Calculated properties

Ac2O2S in P-3m1; r2SCAN; mean electron mass 0.48 m_e
Mg2TeSe in Cm, at 300 K; r²SCAN+rVV10; lattice thermal conductivity 9.4 W/(m K); isotopically pure lattice thermal conductivity 9.8 W/(m K); lattice thermal conductivity in 100 nm grains 4.8 W/(m K); lattice thermal diffusivity 7.2 mm²/s; isochoric heat capacity 1.31 MJ/(m³ K); heat capacity weighted anharmonic linewidth percent of frequency 0.75
orthorhombic GeSe, (001) plane strained biaxially by -1.5%; rVV10; energy relative to the unstrained cell 1.364 meV/atom; mean in-plane stress, positive in tension -0.596 GPa
Sc3Ni2Zn3 in P-62m; r2SCAN; plasma frequency 3.69 eV; rms Fermi velocity 3.63 ×10⁵ m/s; resistivity times mean free path 15.0 ×10⁻¹⁶ Ω m²; lowest plasma frequency 2.86 eV; highest plasma frequency 4.95 eV; resistivity times mean free path along best axis 9.85 ×10⁻¹⁶ Ω m²